DFT results

According to HSEsol, tetragonal BaZn₃In (I4mm, tetragonal) has a volume of the conventional unit cell of 235.1 Å³ and a number of formula units Z of 2.

At the GGA-PBEsol level, tetragonal TiNbC₂ (P4/mmm, tetragonal) shows a cell volume V (Z = 1) of 41.95 Å³ and a volume per atom of 10.49 Å³.

At the r²SCAN level, LaScPt2Ge2 (P-3m1) shows a cell volume of 119.4 Å³ and a number of atoms in the cell of 6.

According to r²SCAN, hexagonal SrZn₅ (P6/mmm, hexagonal) has a unit cell volume of 109.1 Å³ and a number of formula units Z of 1.

According to r²SCAN, Ca3CuGa2P3S (R3m) has a unit cell volume (hexagonal axes, Z = 3) of 619.8 Å³.

According to PBE+D3(BJ), monoclinic CaCdSi₂O₆ (C2/c, monoclinic) has a unit cell volume (Z = 4) of 488.8 Å³.

According to r²SCAN, orthorhombic Cs₂CdZrSe₄ (Fddd, orthorhombic) has a conventional cell volume (Z = 8) of 2460 Å³ and a volume per atom of 38.44 Å³.

According to MACE-MPA-0 (machine-learned potential), orthorhombic TiTaGe₂Si₂ (F222, orthorhombic) has a volume of the conventional unit cell (24 atoms) of 365.4 Å³.

According to GGA-PBEsol, cubic ordered Sc₀.₂₅Al₀.₇₅N (Pm3̄m, cubic) has a unit cell volume (8 atoms) of 73.40 Å³.

According to r2SCAN+D4, tetragonal TiIF₃ (P4/nmm, tetragonal) has a cell volume V of 189.7 Å³ and a number of atoms in the cell of 10.

At the rev-vdW-DF2 level, tetragonal LaRhSi₃ (I4mm, tetragonal) shows a cell volume V of 182.9 Å³ and a number of atoms in the cell of 10.

According to r²SCAN, cubic PdSbAs (P2₁3, cubic) has a cell volume (Z = 4) of 247.7 Å³.

According to r²SCAN, hexagonal Hg₃AsS₄Cl (P6₃mc, hexagonal) has a cell volume of 452.5 Å³, a number of formula units Z of 2 and a volume per atom of 25.14 Å³.

According to r²SCAN, Ag4Au5 (I4/mmm) has a unit cell volume of 315.4 Å³ and a number of atoms in the cell of 18.

According to PBE+U, orthorhombic CrC₆O₆ (Pnma, orthorhombic) has a unit cell volume of 1030 Å³ and a number of atoms in the cell of 52.

At the GGA-PBEsol level, trigonal Al₈NAs₄Sb₃ (P3m1, trigonal) shows a cell volume V (Z = 1) of 375.7 Å³ and a volume per atom of 23.48 Å³.